Calculated properties

## SrMgSbBr in R-3m
r²SCAN + spin-orbit coupling results
valence spin splitting: 0.00 meV
valence spin splitting coefficient α: 0.00 eV Å
conduction spin splitting: 0.00 meV
conduction spin splitting coefficient α: 0.00 eV Å

## LiInNb3Cl9 in P-1
r²SCAN + spin-orbit coupling results
valence spin splitting: 0.00 meV
valence spin splitting coefficient α: 0.00 eV Å
conduction spin splitting: 0.00 meV
conduction spin splitting coefficient α: 0.00 eV Å

## Cs$_3$Pb$_2$Br$_3$Cl$_4$ in Immm
r²SCAN + spin-orbit coupling results
valence spin splitting: 0.00 meV
valence spin splitting coefficient α: 0.00 eV Å
conduction spin splitting: 0.00 meV
conduction spin splitting coefficient α: 0.00 eV Å

## CdPdH$_2$F$_8$ in C2/m
r²SCAN + spin-orbit coupling results
valence spin splitting: 0.00 meV
valence spin splitting coefficient α: 0.00 eV Å
conduction spin splitting: 0.00 meV
conduction spin splitting coefficient α: 0.00 eV Å

## K$_6$Cd$_2$O$_5$ in Cm
r²SCAN + spin-orbit coupling results
valence spin splitting: 1 meV
conduction spin splitting: 0.00 meV

## KZn2HP2O8 in P-1
r²SCAN + spin-orbit coupling results
valence spin splitting: 0.00 meV
valence spin splitting coefficient α: 0.00 eV Å
conduction spin splitting: 0.00 meV
conduction spin splitting coefficient α: 0.00 eV Å

## CaSe$_2$O$_6$ in P2$_1$/c
r²SCAN + spin-orbit coupling results
valence spin splitting: 0.00 meV
valence spin splitting coefficient α: 0.00 eV Å
conduction spin splitting: 0.00 meV
conduction spin splitting coefficient α: 0.00 eV Å

## TlBeGaBr$_4$ in P2$_1$/m
r²SCAN + spin-orbit coupling results
valence spin splitting: 0.00 meV
valence spin splitting coefficient α: 0.00 eV Å
conduction spin splitting: 0.00 meV
conduction spin splitting coefficient α: 0.00 eV Å

## Rb$_2$PdIBr$_3$ in Amm2
r²SCAN + spin-orbit coupling results
valence spin splitting: 0.00 meV
conduction spin splitting: 0.00 meV

## AgMg$_2$F$_5$ in Cmcm
r²SCAN + spin-orbit coupling results
valence spin splitting: 0.00 meV
valence spin splitting coefficient α: 0.00 eV Å
conduction spin splitting: 0.00 meV
conduction spin splitting coefficient α: 0.00 eV Å

## iridarsenite (IrAs$_2$) in P2$_1$/c
r²SCAN + spin-orbit coupling results
valence spin splitting: 0.00 meV
valence spin splitting coefficient α: 0.00 eV Å
conduction spin splitting: 0.00 meV
conduction spin splitting coefficient α: 0.00 eV Å

## GaH4Br in P1
r²SCAN + spin-orbit coupling results
valence spin splitting: 220 meV
conduction spin splitting: 70 meV

## NaAcW$_2$O$_8$ in I$\bar{4}$
r²SCAN + spin-orbit coupling results
valence spin splitting: 0.00 meV
conduction spin splitting: 0.00 meV

## Ba2CeAg2Se5 in C2/m
r²SCAN + spin-orbit coupling results
valence spin splitting: 0.00 meV
valence spin splitting coefficient α: 0.00 eV Å
conduction spin splitting: 0.00 meV
conduction spin splitting coefficient α: 0.00 eV Å

## TaOBr$_2$Cl in C2/m
r²SCAN + spin-orbit coupling results
valence spin splitting: 0.00 meV
valence spin splitting coefficient α: 0.00 eV Å
conduction spin splitting: 0.00 meV
conduction spin splitting coefficient α: 0.00 eV Å

## BiNpO$_4$(OH)$_2$ in P$\bar{1}$
r²SCAN + spin-orbit coupling results
valence spin splitting: 0.00 meV
valence spin splitting coefficient α: 0.00 eV Å
conduction spin splitting: 0.00 meV
conduction spin splitting coefficient α: 0.00 eV Å

## CsTl(HF$_2$)$_2$ in I422
r²SCAN + spin-orbit coupling results
valence spin splitting: 0.00 meV
conduction spin splitting: 130 meV
conduction spin splitting coefficient α: 0.67 eV Å

## C10H10Br2Cl6N2Sn in P21/c
r²SCAN + spin-orbit coupling results
valence spin splitting: 0.00 meV
valence spin splitting coefficient α: 0.00 eV Å
conduction spin splitting: 0.00 meV
conduction spin splitting coefficient α: 0.00 eV Å

## CaAg$_2$SnS$_4$ in I$\bar{4}$2m
r²SCAN + spin-orbit coupling results
valence spin splitting: 0.00 meV
valence spin splitting coefficient α: 0.09 eV Å
conduction spin splitting: 0.00 meV

## C$_{30}$H$_{18}$N$_6$O$_4$S$_{12}$ in P$\bar{1}$
r²SCAN + spin-orbit coupling results
valence spin splitting: 0.00 meV
valence spin splitting coefficient α: 0.00 eV Å
conduction spin splitting: 0.00 meV
conduction spin splitting coefficient α: 0.00 eV Å

## Cs$_2$NaSb in P6$_3$/mmc
r²SCAN + spin-orbit coupling results
valence spin splitting: 0.00 meV
valence spin splitting coefficient α: 0.00 eV Å
conduction spin splitting: 0.00 meV
conduction spin splitting coefficient α: 0.00 eV Å

## K2Ca3Si3O10 in P-1
r²SCAN + spin-orbit coupling results
valence spin splitting: 0.00 meV
valence spin splitting coefficient α: 0.00 eV Å
conduction spin splitting: 0.00 meV
conduction spin splitting coefficient α: 0.00 eV Å

## KHf(CO$_3$)(PO$_4$) in P2$_1$
r²SCAN + spin-orbit coupling results
valence spin splitting: 1 meV
conduction spin splitting: 38 meV
conduction spin splitting coefficient α: 0.27 eV Å

## Li8CeSe6 in #148
r²SCAN + spin-orbit coupling results
valence spin splitting: 0.00 meV
valence spin splitting coefficient α: 0.00 eV Å
conduction spin splitting: 0.00 meV
conduction spin splitting coefficient α: 0.00 eV Å